Simulation summary

HSE06+D3(BJ) gives OsNO2F6 (Cmmm) (at 6 GPa) a wavenumber of the lowest-lying optical phonon at the Brillouin zone centre (negative if imaginary) of -43.41 cm^-1.
r2SCAN+U gives CrTaMoO6 (C2/c) a principal EFG component V_zz at the Cr site of -0.33 ×10²¹ V/m², a η_Q(Cr) of 0.06, an unsigned quadrupole coupling constant (QCC) of Cr of 1.20 MHz, a maximum chromium nuclear quadrupole resonance (NQR) frequency of 0.598 MHz, a principal EFG component V_zz at the Ta site of 11.1 ×10²¹ V/m² and a η_Q(Ta) of 0.35.